Formula & Symmetry & Theory & Result \\
\hline
CoTaNbO6 & P4_2nm, #102 & r2SCAN+U & in-plane electron effective mass m*_ab 5.0 m_e; electron effective mass along c 1.1 m_e \\
BaPaTaS6 & P-31c & r2SCAN+rVV10 & in-plane electron effective mass m*_ab 5.3 m_e; electron effective mass along c 20 m_e \\
RbTi2Br6 & C2/m, #12 & r2SCAN+U+rVV10 & effective mass of electrons along the crystallographic b axis 2.8 m_e; electron effective mass along [100] 2.9 m_e \\
cobalt(II) tantalate & P321, #150 & r2SCAN+U & in-plane electron effective mass m*_ab 15 m_e; electron effective mass along c 1.3 m_e \\
BaAcSbTe & R3m, #160 & r2SCAN+rVV10 & in-plane electron effective mass m*_ab 0.31 m_e; electron effective mass along c 0.32 m_e \\
Pb3SnBr8 & R-3m & r2SCAN+rVV10 & in-plane electron effective mass m*_ab 0.35 m_e; electron effective mass along c 3.3 m_e \\
C13H16N2O3Pd & P-1, #2 & r2SCAN+rVV10 & electron effective mass m_e* at 6° from a 2.9 m_e; m_e* at 9° from [111] 13 m_e; m_e* at 21° from [01−1] 22 m_e \\
Rb4PoO4 & P-1 & DFT (r2SCAN) & electron effective mass m_e* at 15° from a 3.4 m_e; m_e* at 16° from [01−1] 7.1 m_e; m_e* at 27° from [1−1−1] 14 m_e \\